tetragonal ZnCdGe$_2$P$_4$ (space group I$\bar{4}$, No. 82) | SevenNet-0 (machine-learned potential) | conventional cell volume (16 atoms) 349.1 Å³
trigonal TiRu$_4$Ga$_5$ (space group P$\bar{3}$m1, No. 164) | r²SCAN | volume of the unit cell (10 atoms) 156.4 Å³ | volume per atom 15.64 Å³
GaAlN2 (space group P3m1) | HSE06 | conventional cell volume 43.52 Å³ | number of formula units Z 1
cubic Nb$_3$Rh (space group Fm$\bar{3}$m, No. 225) | PBEsol | unit cell volume 261.3 Å³ | number of formula units Z 4
tetragonal Co$_7$Pb (space group I4/mmm, No. 139) | MACE-MPA-0 (machine-learned potential) | volume of the conventional unit cell (Z = 2) 200.4 Å³ | volume per atom 12.53 Å³
InScN2 (space group P3m1) | revPBE | unit cell volume 61.82 Å³ | number of formula units Z 1
orthorhombic Ba$_2$Ac$_2$Fe$_4$O$_{11}$ (space group Cmmm, No. 65) | r2SCAN+U | unit cell volume 511.1 Å³ | number of formula units Z 2
rhombohedral Cd$_2$HgO$_3$ (space group R$\bar{3}$m, No. 166) | BEEF-vdW | conventional cell volume (hexagonal axes) 292.3 Å³ | number of atoms in the cell 18 | volume per atom 16.24 Å³
BaPd2S4 (space group P21/m) | PBEsol | volume of the unit cell (14 atoms) 300.8 Å³
PdTe2 (space group P-3m1) | MS1 | unit cell volume 71.83 Å³ | number of atoms in the cell 3 | volume per atom 23.94 Å³
monoclinic Au$_3$In$_2$Pb (space group C2, No. 5) | PBE | unit cell volume 286.6 Å³ | number of atoms in the cell 12
hexagonal SrPdSb (space group P$\bar{6}$m2, No. 187) | PBEsol | cell volume 78.50 Å³ | number of formula units Z 1
Al2PSb (space group P3m1) | PBEsol | unit cell volume (4 atoms) 98.07 Å³
MgCdTe2 (space group P3m1) | CHGNet 0.3.0 (machine-learned potential) | unit cell volume (4 atoms) 141.0 Å³ | volume per atom 35.25 Å³
trigonal Ga$_2$B$_2$NP$_3$ (space group P3m1, No. 156) | PET-OMat-S (machine-learned potential) | conventional cell volume (8 atoms) 114.5 Å³
tetragonal Rh$_2$InSn (space group P4/mmm, No. 123) | r²SCAN | unit cell volume 66.68 Å³ | number of atoms in the cell 4
B32 NaIn | MACE-MPA-0 (machine-learned potential) | conventional cell volume (Z = 8) 413.6 Å³ | volume per atom 25.85 Å³
orthorhombic Ga$_2$N (space group C222$_1$, No. 20) | r²SCAN | volume of the unit cell (Z = 52) 2203 Å³
MgZn3Se3Te (space group Pmm2) | rMS-RPBEl | unit cell volume 205.6 Å³ | number of atoms in the cell 8 | volume per atom 25.70 Å³
monoclinic AuZn (space group P2$_1$/m, No. 11) | PET-MAD-S 1.6 (machine-learned potential) | unit cell volume (Z = 4) 126.0 Å³ | volume per atom 15.75 Å³
orthorhombic HfRuNiSi$_2$ (space group Cccm, No. 66) | LDA | cell volume 278.1 Å³ | number of atoms in the cell 20
monoclinic CaTiF$_6$ (space group C2/m, No. 12) | r²SCAN | unit cell volume 279.8 Å³ | number of formula units Z 2 | volume per atom 17.49 Å³
LiCd7 (space group P-6m2) | MACE-MPA-0 (machine-learned potential) | cell volume (8 atoms) 172.6 Å³
orthorhombic Sr(OH)$_2$ (space group Pnma, No. 62) | r2SCANh | volume of the conventional unit cell 231.8 Å³ | number of atoms in the cell 20 | volume per atom 11.59 Å³